Within r²SCAN+rVV10, the (010) surface of Li2HgTe2 (space group Fdd2) is found to have a surface IP of 5.76 eV.